Simulation summary

| crystal | space group | theory | result |
|---|---|---|---|
| Ga4CO4 | I-4 | GFN1-xTB (tight binding) | unit-cell volume 253.5 Å³; number of formula units Z 2 |
| PaRhP | P-6m2 | r²SCAN | volume of the unit cell (3 atoms) 54.33 Å³ |
| Mn2RuSe4 | C2/m | r²SCAN | cell volume (Z = 2) 270.9 Å³ |
| Ti2WHf3 | P4/mmm | HSE | volume of the unit cell (Z = 1) 118.4 Å³ |
| KZnSb | P-6m2 | r²SCAN+rVV10 | cell volume V 92.34 Å³; number of atoms in the cell 3 |
| NaLiO2 | P63/mmc | SevenNet-l3i5 (machine-learned potential) | unit cell volume 86.66 Å³; number of formula units Z 2 |
| TiAl5Mo3Ni3 | Cmm2 | SG4 | volume of the unit cell (24 atoms) 324.5 Å³ |
| BaNiZnBr6 | P312 | WC | conventional cell volume 269.0 Å³; number of atoms in the cell 9 |
| ZrFePt2 | C2/m | r²SCAN | unit cell volume 125.3 Å³; number of atoms in the cell 8; volume per atom 15.67 Å³ |
| D022 NbAl3 | - | AM05 | unit cell volume (Z = 2) 124.6 Å³; volume per atom 15.57 Å³ |
| Cs2Cu2SSe | Amm2 | GGA-PBEsol | unit-cell volume 407.2 Å³; number of formula units Z 2 |
| Ti12Fe3Co | C2/m | r²SCAN | conventional cell volume 474.2 Å³; number of formula units Z 2 |